Ru6CoNi3 (#99) | PBEsol+DMFT | electronic heat capacity coefficient γ: 48.30 mJ/(mol K²)
NbPt3Zn2 (#123) | PBEsol+DMFT | electronic heat capacity coefficient γ: 5.214 mJ/(mol K²)